According to r2SCAN, Ba₂SiO₄ in P2₁/m (T = 300 K) has a median free path (heat carriers) of 9.1 nm, a median speed (heat carriers) of 1.9 km/s and a median lifetime (heat carriers) of 3.8 ps. According to r2SCAN, CuAu-I-type PdMn (T = 600 K) has a median free path (heat carriers) of 6.5 nm, a median speed (heat carriers) of 2.3 km/s and a median lifetime (heat carriers) of 3.0 ps. At the r2SCAN+rVV10 level, Sr₆TeSe₂S₃ in C2/m (T = 600 K) shows a median free path (heat carriers) of 21 nm, a median speed (heat carriers) of 2.3 km/s and a median lifetime (heat carriers) of 8.6 ps. At the r2SCAN level, Lu₇GdO₁₂ in I2₁2₁2₁ (T = 300 K) shows a median free path (heat carriers) of 140 nm, a median speed (heat carriers) of 2.6 km/s and a median lifetime (heat carriers) of 50 ps. According to r2SCAN, double perovskite MgBa₂TeO₆ (T = 300 K) has a median free path (heat carriers) of 53 nm, a median speed (heat carriers) of 3.2 km/s and a median lifetime (heat carriers) of 15 ps. At the r2SCAN level, Mn₂MoP₁₂ in C2/c (T = 300 K) shows a median free path (heat carriers) of 100 nm, a median speed (heat carriers) of 4.8 km/s and a median lifetime (heat carriers) of 20 ps. At the r2SCAN level, Li₂Cu₃Se₄O₁₄ in C2/c (T = 300 K) shows a median free path (heat carriers) of 28 nm, a median speed (heat carriers) of 2.0 km/s and a median lifetime (heat carriers) of 12 ps. According to r2SCAN, Au₂Nb₃ in I4/mmm (T = 600 K) has a median free path (heat carriers) of 12 nm, a median speed (heat carriers) of 1.9 km/s and a median lifetime (heat carriers) of 6.8 ps. According to r2SCAN, La2SiO5 in P21/c (at 600 K) has a median free path (heat carriers) of 9.3 nm, a median speed (heat carriers) of 2.7 km/s and a median lifetime (heat carriers) of 2.8 ps. At the r2SCAN level, Pd₃Ta₂S₈ in Pbam (T = 300 K) shows a median free path (heat carriers) of 100 nm, a median speed (heat carriers) of 2.2 km/s and a median lifetime (heat carriers) of 41 ps. At the r2SCAN+rVV10 level, ZrSe2S in P21/m (at 300 K) shows a median free path (heat carriers) of 61 nm, a median speed (heat carriers) of 2.3 km/s and a median lifetime (heat carriers) of 22 ps. According to r2SCAN, Ba2Gd(BO3)2Cl in P21/m (at 300 K) has a median free path (heat carriers) of 13 nm, a median speed (heat carriers) of 2.1 km/s and a median lifetime (heat carriers) of 5.1 ps. At the r2SCAN level, SrPbCdO2Br2 in Cm (at 300 K) shows a median free path (heat carriers) of 11 nm, a median speed (heat carriers) of 1.6 km/s and a median lifetime (heat carriers) of 7.0 ps. According to r2SCAN+rVV10, VK₂As₂ in Ibam (T = 300 K) has a median free path (heat carriers) of 14 nm, a median speed (heat carriers) of 2.1 km/s and a median lifetime (heat carriers) of 5.8 ps. According to r2SCAN+rVV10, AsSBr in P21/c (at 600 K) has a median free path (heat carriers) of 4.7 nm, a median speed (heat carriers) of 1.4 km/s and a median lifetime (heat carriers) of 3.2 ps. According to r2SCAN+rVV10, Ba₂SiTe₂S₂ in P2₁/m (T = 300 K) has a median free path (heat carriers) of 23 nm, a median speed (heat carriers) of 1.7 km/s and a median lifetime (heat carriers) of 12 ps.